Computed values

We ran rev-vdW-DF2 on TiMn2S6 (titanium manganese sulfide) in C2/m (at 1 GPa) and found that its longest center-to-vertex distance in the Ti coordination polyhedron is 2.404 Å and its volume strain εV is -2.793 %.